Simulation summary

Compound, Symmetry, Method, Result
Mn1 Se3 Zr1, C2/m, r2SCAN, mean Bader basin volume (Mn) 12.4 Å³; mean Bader basin volume (Zr) 13.5 Å³; mean Bader basin volume (Se) 32.1 Å³
Fe1 Ta6 W1, I4/mmm, r2SCAN, mean Bader basin volume (Ta) 16.8 Å³; mean Bader basin volume (W) 19.5 Å³; mean Bader basin volume (Fe) 14.5 Å³
Ge1 Pt4 Sn3 Sr2, P-4m2, r2SCAN, mean Bader basin volume (Sr) 18.9 Å³; mean Bader basin volume (Pt) 26.5 Å³; mean Bader basin volume (Sn) 20.6 Å³; mean Bader basin volume (Ge) 18.7 Å³
cadmium diphosphide, Pna21, r2SCAN, mean Bader basin volume (Cd) 22.9 Å³; mean Bader basin volume (P) 23.6 Å³
RbMnIBr2, P21/m, r2SCAN+U+rVV10, mean Bader basin volume (Rb) 29.0 Å³; mean Bader basin volume (Mn) 14.6 Å³; mean Bader basin volume (I) 53.7 Å³; mean Bader basin volume (Br) 39.8 Å³
Ag1 Ga1 S1 Se1, I212121, r2SCAN, mean Bader basin volume (Ag) 22.3 Å³; mean Bader basin volume (Ga) 13.6 Å³; mean Bader basin volume (Se) 30.2 Å³; mean Bader basin volume (S) 26.2 Å³
Ge4 Ir3 Mn1 Sr2, P-4m2, r2SCAN, mean Bader basin volume (Sr) 17.2 Å³; mean Bader basin volume (Mn) 13.9 Å³; mean Bader basin volume (Ir) 24.5 Å³; mean Bader basin volume (Ge) 17.3 Å³
Al8 Hf3 Ta1, R3m, r2SCAN, mean Bader basin volume (Hf) 17.0 Å³; mean Bader basin volume (Ta) 21.3 Å³; mean Bader basin volume (Al) 16.0 Å³
Au1 Sr5 Zn2, I4/mcm, r2SCAN, mean Bader basin volume (Sr) 26.2 Å³; mean Bader basin volume (Au) 59.3 Å³; mean Bader basin volume (Zn) 41.3 Å³
Ag1 Ga6 Y1, P4/mmm, r2SCAN, mean Bader basin volume (Y) 18.0 Å³; mean Bader basin volume (Ag) 19.2 Å³; mean Bader basin volume (Ga) 19.3 Å³
Eu3 O12 Sb5, I-43m, r2SCAN, mean Bader basin volume (Eu) 15.0 Å³; mean Bader basin volume (Sb) 22.0 Å³; mean Bader basin volume (O) 14.1 Å³
Ba2LaCr2TaO8, P4/mmm, r2SCAN+U, mean Bader basin volume (Ba) 21.6 Å³; mean Bader basin volume (La) 17.4 Å³; mean Bader basin volume (Cr) 10.7 Å³; mean Bader basin volume (Ta) 8.9 Å³; mean Bader basin volume (O) 12.6 Å³
Bi1 I6 Mn1 Rb1, P312, r2SCAN+U+rVV10, mean Bader basin volume (Rb) 30.3 Å³; mean Bader basin volume (Bi) 24.6 Å³; mean Bader basin volume (Mn) 13.8 Å³; mean Bader basin volume (I) 53.2 Å³
Fe1 Ni15 Zn4, P4/mmm, r2SCAN, mean Bader basin volume (Fe) 10.0 Å³; mean Bader basin volume (Ni) 11.2 Å³; mean Bader basin volume (Zn) 10.4 Å³
Al4 Pd1 Rh5, P4/mmm, r2SCAN, mean Bader basin volume (Rh) 20.0 Å³; mean Bader basin volume (Pd) 15.9 Å³; mean Bader basin volume (Al) 4.8 Å³
Eu1 Mg2 Sb2, P-3m1, r2SCAN+rVV10, mean Bader basin volume (Eu) 22.5 Å³; mean Bader basin volume (Mg) 7.6 Å³; mean Bader basin volume (Sb) 53.9 Å³